DFT results

Formula	Symmetry	System	Theory	Result
Zn2GaAsO6	C2/c	holes	HSE06+SOC	maximum power factor per unit relaxation time (PF/τ) at 300 K 27 ×10¹⁰ W/(m K² s); maximum power factor per unit relaxation time (PF/τ) at 600 K 34 ×10¹⁰ W/(m K² s); maximum power factor per unit relaxation time (PF/τ) at 900 K 36 ×10¹⁰ W/(m K² s)
LaAgOS	P4/nmm	-	r2SCAN	in-plane (ab) electron effective mass 0.38 mₑ; electron mass parallel to the c-axis 0.49 mₑ